Computed values

We ran r2SCAN+rVV10 on orthorhombic Li₂Si₆O₁₃ (space group Ccc2) and found that its net magnetic moment is 0.00 μB/formula unit.

We ran r²SCAN on hexagonal Mg₃Pd (space group P6₃/mmc) and found that its total magnetic moment is 0.00 μB/formula unit.

We ran r²SCAN on rhombohedral Lu₄HfGe₃O₁₄ (space group R-3m) and found that its total magnetic moment per formula unit is 0.00 Bohr magnetons.

We ran r²SCAN on tetragonal GdPd₂Ag (space group P4/mmm) and found that its total magnetic moment per formula unit is 0.00 μB.